Sc₄Rh₂PtGa [#166] | r²SCAN | unscreened Drude plasma energy 4.96 eV | minimum unscreened ħω_p over polarizations 4.90 eV | position of the lowest plasmon resonance 13.01 eV | Q_LSP (−ε′/ε″) at 633 nm 0.48 | solar energy absorption of an opaque layer 40 % | T_vis of a 10 nm film 52 %
YRhGa₂ [#63] | r²SCAN | unscreened Drude plasma energy 4.79 eV | minimum unscreened ħω_p over polarizations 4.48 eV | position of the lowest plasmon resonance 14.62 eV | Q_LSP (−ε′/ε″) at 633 nm 0.12 | solar energy absorption of an opaque layer 42 % | T_vis of a 10 nm film 32 %
La2Zn3Ge6 [Cmcm] | r²SCAN | unscreened Drude plasma energy 2.48 eV | minimum unscreened ħω_p over polarizations 1.37 eV | position of the lowest plasmon resonance 14.63 eV | solar energy absorption of an opaque layer 45 % | T_vis of a 10 nm film 14 % | hyperbolic bandwidth 0.00 eV
Sc₂Ru₃Sn [#65] | r²SCAN | unscreened Drude plasma energy 4.86 eV | minimum unscreened ħω_p over polarizations 4.53 eV | position of the lowest plasmon resonance 11.70 eV | solar energy absorption of an opaque layer 48 % | T_vis of a 10 nm film 29 % | hyperbolic bandwidth 0.00 eV
LaY₃Au₄ [#166] | r²SCAN | unscreened Drude plasma energy 4.17 eV | minimum unscreened ħω_p over polarizations 4.10 eV | position of the lowest plasmon resonance 12.01 eV | Q_LSP (−ε′/ε″) at 633 nm 0.43 | solar energy absorption of an opaque layer 38 % | T_vis of a 10 nm film 41 %
BaMg₆In₆ [#71] | r²SCAN | unscreened Drude plasma energy 4.59 eV | minimum unscreened ħω_p over polarizations 4.00 eV | position of the lowest plasmon resonance 10.94 eV | Q_LSP (−ε′/ε″) at 633 nm 0.60 | solar energy absorption of an opaque layer 25 % | T_vis of a 10 nm film 15 %
SrHg2 [P6/mmm] | r²SCAN | unscreened Drude plasma energy 4.63 eV | minimum unscreened ħω_p over polarizations 4.47 eV | Q_LSP (−ε′/ε″) at 633 nm 0.68 | solar energy absorption of an opaque layer 36 %
YZrGa4 [Immm] | r²SCAN | unscreened Drude plasma energy 3.88 eV | minimum unscreened ħω_p over polarizations 3.60 eV | position of the lowest plasmon resonance 14.71 eV | solar energy absorption of an opaque layer 48 % | T_vis of a 10 nm film 25 % | hyperbolic bandwidth 0.00 eV
RhSe₂ [#58] | r²SCAN | unscreened Drude plasma energy 4.17 eV | minimum unscreened ħω_p over polarizations 3.85 eV | position of the lowest plasmon resonance 20.83 eV | solar energy absorption of an opaque layer 52 % | T_vis of a 10 nm film 28 % | hyperbolic bandwidth 0.00 eV
LaCu₃ [#62] | r²SCAN | unscreened Drude plasma energy 2.47 eV | minimum unscreened ħω_p over polarizations 2.35 eV | Q_LSP (−ε′/ε″) at 633 nm 0.33 | solar energy absorption of an opaque layer 39 % | T_vis of a 10 nm film 27 % | interband ε_2 averaged over 800–2500 nm 46
MgRuRhSi [#216] | r²SCAN | unscreened Drude plasma energy 6.26 eV | position of the lowest plasmon resonance 19.38 eV | solar energy absorption of an opaque layer 44 % | T_vis of a 10 nm film 32 % | interband ε_2 averaged over 800–2500 nm 9.6
ScNi₅Sb [#123] | r²SCAN | unscreened Drude plasma energy 2.47 eV | minimum unscreened ħω_p over polarizations 2.26 eV | position of the lowest plasmon resonance 14.26 eV | Q_LSP (−ε′/ε″) at 633 nm 0.43 | solar energy absorption of an opaque layer 37 % | T_vis of a 10 nm film 19 %
ScZrRu [#46] | r²SCAN | unscreened Drude plasma energy 3.52 eV | minimum unscreened ħω_p over polarizations 3.29 eV | position of the lowest plasmon resonance 12.66 eV | Q_LSP (−ε′/ε″) at 633 nm 0.08 | solar energy absorption of an opaque layer 40 % | T_vis of a 10 nm film 22 %
LaTi₂Ni₂ [#139] | r²SCAN | unscreened Drude plasma energy 4.18 eV | minimum unscreened ħω_p over polarizations 3.82 eV | position of the lowest plasmon resonance 12.99 eV | Q_LSP (−ε′/ε″) at 633 nm 0.10 | solar energy absorption of an opaque layer 41 % | T_vis of a 10 nm film 25 %
AgTi4S8 [F-43m] | r²SCAN | unscreened Drude plasma energy 1.74 eV | position of the lowest plasmon resonance 19.70 eV | solar energy absorption of an opaque layer 66 % | T_vis of a 10 nm film 45 % | interband ε_2 averaged over 800–2500 nm 7.2
Ca₂PdAl₁₂ [#125] | r²SCAN | unscreened Drude plasma energy 4.34 eV | minimum unscreened ħω_p over polarizations 2.63 eV | position of the lowest plasmon resonance 14.30 eV | solar energy absorption of an opaque layer 34 % | T_vis of a 10 nm film 14 % | hyperbolic bandwidth 0.00 eV
ThNi₂B₂C [#139] | r²SCAN | unscreened Drude plasma energy 5.24 eV | minimum unscreened ħω_p over polarizations 4.80 eV | position of the lowest plasmon resonance 16.88 eV | solar energy absorption of an opaque layer 44 % | T_vis of a 10 nm film 22 % | hyperbolic bandwidth 0.07 eV
MgIn [#166] | r²SCAN | unscreened Drude plasma energy 8.63 eV | minimum unscreened ħω_p over polarizations 7.37 eV | position of the lowest plasmon resonance 11.39 eV | Q_LSP (−ε′/ε″) at 633 nm 0.48 | solar energy absorption of an opaque layer 18 % | T_vis of a 10 nm film 12 %
W₂OsB₂ [#58] | r²SCAN | unscreened Drude plasma energy 3.75 eV | minimum unscreened ħω_p over polarizations 3.16 eV | Q_LSP (−ε′/ε″) at 633 nm 0.03 | solar energy absorption of an opaque layer 37 % | T_vis of a 10 nm film 17 % | hyperbolic bandwidth 0.00 eV
MoGaB [Cmcm] | r²SCAN | unscreened Drude plasma energy 3.31 eV | minimum unscreened ħω_p over polarizations 2.32 eV | position of the lowest plasmon resonance 21.33 eV | solar energy absorption of an opaque layer 51 % | T_vis of a 10 nm film 23 % | hyperbolic bandwidth 0.00 eV
RuRh₂Al₈ [#71] | r²SCAN | unscreened Drude plasma energy 3.66 eV | minimum unscreened ħω_p over polarizations 3.00 eV | position of the lowest plasmon resonance 18.51 eV | solar energy absorption of an opaque layer 53 % | T_vis of a 10 nm film 30 % | hyperbolic bandwidth 0.00 eV
Mg₃NbRh₄ [#139] | r²SCAN | unscreened Drude plasma energy 3.92 eV | minimum unscreened ħω_p over polarizations 3.83 eV | position of the lowest plasmon resonance 14.20 eV | Q_LSP (−ε′/ε″) at 633 nm 0.01 | solar energy absorption of an opaque layer 41 % | T_vis of a 10 nm film 21 %
NbCuZnAl [Pmmm] | r²SCAN | unscreened Drude plasma energy 4.43 eV | minimum unscreened ħω_p over polarizations 3.94 eV | position of the lowest plasmon resonance 16.82 eV | solar energy absorption of an opaque layer 51 % | T_vis of a 10 nm film 33 % | hyperbolic bandwidth 0.00 eV
VCrIr2 [P4/mmm] | r²SCAN | unscreened Drude plasma energy 3.98 eV | minimum unscreened ħω_p over polarizations 3.84 eV | position of the lowest plasmon resonance 12.48 eV | Q_LSP (−ε′/ε″) at 633 nm 0.08 | solar energy absorption of an opaque layer 33 % | T_vis of a 10 nm film 11 %
Ta₆RhIr [#200] | r²SCAN | unscreened Drude plasma energy 3.76 eV | position of the lowest plasmon resonance 23.16 eV | solar energy absorption of an opaque layer 36 % | T_vis of a 10 nm film 10 % | interband ε_2 averaged over 800–2500 nm 55
La₃Zn₂Si₄ [#12] | r²SCAN | unscreened Drude plasma energy 3.08 eV | minimum unscreened ħω_p over polarizations 2.51 eV | position of the lowest plasmon resonance 13.85 eV | Q_LSP (−ε′/ε″) at 633 nm 0.01 | solar energy absorption of an opaque layer 49 % | T_vis of a 10 nm film 30 %
ScMgZn₁₀ [#47] | r²SCAN | unscreened Drude plasma energy 5.08 eV | minimum unscreened ħω_p over polarizations 4.41 eV | position of the lowest plasmon resonance 12.55 eV | Q_LSP (−ε′/ε″) at 633 nm 0.02 | solar energy absorption of an opaque layer 34 % | T_vis of a 10 nm film 15 %
Au₈In₂Ga [#71] | r²SCAN | unscreened Drude plasma energy 6.79 eV | minimum unscreened ħω_p over polarizations 5.65 eV | Q_LSP (−ε′/ε″) at 633 nm 0.77 | solar energy absorption of an opaque layer 25 % | T_vis of a 10 nm film 25 % | hyperbolic bandwidth 0.00 eV
Sc₃Pd₂In₃ [#189] | r²SCAN | unscreened Drude plasma energy 3.91 eV | minimum unscreened ħω_p over polarizations 2.96 eV | position of the lowest plasmon resonance 12.28 eV | Q_LSP (−ε′/ε″) at 633 nm 0.29 | solar energy absorption of an opaque layer 39 % | T_vis of a 10 nm film 28 %
YRhC₂ [#38] | r²SCAN | unscreened Drude plasma energy 2.51 eV | minimum unscreened ħω_p over polarizations 2.19 eV | position of the lowest plasmon resonance 12.05 eV | solar energy absorption of an opaque layer 57 % | hyperbolic bandwidth 0.62 eV
Y₄PTe₃ [#65] | r2SCAN+rVV10 | unscreened Drude plasma energy 3.02 eV | minimum unscreened ħω_p over polarizations 2.48 eV | position of the lowest plasmon resonance 16.18 eV | solar energy absorption of an opaque layer 59 % | T_vis of a 10 nm film 61 % | hyperbolic bandwidth 0.00 eV
Cu3Te4 [C2/m] | r2SCAN+rVV10 | unscreened Drude plasma energy 4.03 eV | minimum unscreened ħω_p over polarizations 2.56 eV | position of the lowest plasmon resonance 16.47 eV | Q_LSP (−ε′/ε″) at 633 nm 0.54 | solar energy absorption of an opaque layer 42 % | T_vis of a 10 nm film 40 %